DFT results

Q: What does DFT (PBE) give for Ti2ReB6 (space group P-6m2)?
A: The unit cell volume (9 atoms) is 82.89 Å³.

Task: estimate the vdW-DF-cx result for MgGeS2 (space group P4/mmm).
Answer: unit cell volume (4 atoms) 76.23 Å³

Task: estimate the N12 result for K3In2I5 (space group C2/m).
Answer: unit cell volume (20 atoms) 882.0 Å³

Task: estimate the DFT (PBE) result for brookite TiO2 (space group Pbca).
Answer: unit cell volume 264.1 Å³ and number of formula units Z 8

Q: What does DFT-LDA give for In2NAs (space group P3m1)?
A: The unit cell volume (Z = 1) is 84.26 Å³.

Q: What does SevenNet-0 (machine-learned potential) give for RbNa2Au3BiP (space group R3m) (remark: doubtful: it relaxed to a cell whose proportions differ from the given one's by over 8%)?
A: The unit cell volume (hexagonal axes) is 680.9 Å³ and the number of formula units Z is 3.

Task: estimate the r2SCAN meta-GGA result for CaZnSi2O6 clinopyroxene.
Answer: unit cell volume 444.0 Å³ and number of atoms in the cell 40

Q: What does SOGGA11 give for Ga2AsSb (space group R-3m)?
A: The unit cell volume (hexagonal axes, 12 atoms) is 257.4 Å³.

Task: estimate the r2SCAN+rVV10 result for CsPuGeS4 (space group P-1).
Answer: unit cell volume (14 atoms) 389.6 Å³

Q: What does PET-OMat-S (machine-learned potential) give for TiNb3Ni4 (space group I4mm)?
A: The unit cell volume is 230.4 Å³, the number of formula units Z is 2 and the volume per atom is 14.40 Å³.

Task: estimate the DFT (PBE) result for hexagonal close-packed Mo.
Answer: unit cell volume 32.28 Å³ and number of atoms in the cell 2

Task: estimate the r2SCAN meta-GGA result for Mg2Rh5B2Sb (space group P4/mbm).
Answer: unit cell volume (20 atoms) 270.0 Å³

Task: estimate the DFT (PBEsol) result for K8Se3S (space group Pm-3m).
Answer: unit cell volume 424.6 Å³, number of formula units Z 1 and volume per atom 35.38 Å³

Q: What does r2SCAN+rVV10 give for NaTmTe2 (space group R-3m)?
A: The unit cell volume (hexagonal axes, Z = 3) is 364.0 Å³.

Task: estimate the DFT (PBE) result for TaMoN2 (space group P-6m2).
Answer: unit cell volume (Z = 1) 42.32 Å³

Task: estimate the EAM (force field) result for Co2PtNi3 (space group R-3m).
Answer: unit cell volume (hexagonal axes) 407.6 Å³ and number of atoms in the cell 36

Task: estimate the PET-OMat-S+D3(BJ) (machine-learned potential) result for GaAlSb2 (space group R3m).
Answer: unit cell volume (hexagonal axes, 12 atoms) 347.9 Å³

Q: What does DFT-LDA give for TiCl4 (space group I-42m)?
A: The unit cell volume (10 atoms) is 253.6 Å³ and the volume per atom is 25.36 Å³.

Q: What does r2SCAN+rVV10 give for (NH4)2HAsO4 (space group P21/c)?
A: The unit cell volume (64 atoms) is 558.7 Å³.

Q: What does r2SCAN+rVV10 give for ziesite (Cu2V2O7) (remark: not the ground state)?
A: The unit cell volume is 575.0 Å³, the number of atoms in the cell is 44 and the volume per atom is 13.07 Å³.

Q: What does DFT (PBE) give for HgGaSeTe (space group P4/mmm)?
A: The unit cell volume is 101.6 Å³, the number of formula units Z is 1 and the volume per atom is 25.39 Å³.

Task: estimate the r2SCAN meta-GGA result for YH3 (space group P6_3).
Answer: unit cell volume (Z = 6) 229.4 Å³

Q: What does r2SCAN meta-GGA give for ZrCo6Ga6 (space group Immm)?
A: The unit cell volume (26 atoms) is 347.1 Å³.

Task: estimate the SevenNet-l3i5 (machine-learned potential) result for NiRu3Co2 (space group Amm2).
Answer: unit cell volume (12 atoms) 151.2 Å³